DFT results

Boltzmann equation in PBEsol gives In2BiAs (space group I-42d) (temperature: 300) an average fractional linewidth Γ/ω at T = 300 K from the phonon BTE with PBEsol force constants of 1.71 % and a ratio of off-diagonal to total phonon thermal conductivity at 300 K in a PBEsol BTE calculation of 2.05 %.